DFT results

When Ba3Lu4O9 (space group R32) is calculated with GGA-PBE, the net spin moment is 0.0 μB per atom. When KNa2B3O6 (space group C2/c, monoclinic) is calculated with r²SCAN, the calculated band-gap energy is 4.8 eV.